BaMnO3 (space group P63mc), on the r2SCAN+U structure by r2SCAN+U with independent particles and HSE06's gap, where absorption reaches 1 per μm → calculated optical gap 4.23 eV
natisite-type Li₂TiGeO₅, single point on the r2SCAN geometry by r2SCAN with independent particles and r2SCAN's gap, where absorption reaches 1 per μm (remark: by direct transitions alone, 0.44 eV above the indirect gap) → calculated optical gap 4.55 eV